{"formula": "Hg2BeTe3", "sg": "No. 44", "xc": "r2SCAN+rVV10", "conventional cell volume (Z = 2) [Å³]": 360.0}
{"formula": "AuCu", "sg": "R-3m", "xc": "EAM (force field)", "unit-cell volume (hexagonal axes, 6 atoms) [Å³]": 87.91, "volume per atom [Å³]": 14.65}